Sn₂Ta₂Se₇Te (Pm, no. 6)
functional: r2SCAN+D3(BJ)
average of the 6 shortest interatomic distances from the Sn site: 2.722 Å